r2SCAN+rVV10 gives AlSn4Sb5 [R3m, rhombohedral] a mean Bader charge (Al) of 1.79 e, a mean Bader charge (Sn) of 0.33 e and a mean Bader charge (Sb) of -0.62 e.